Calculated properties

[r2SCAN] In3YN4 (Cm, no. 8): cell volume (Z = 2) = 259.7 Å³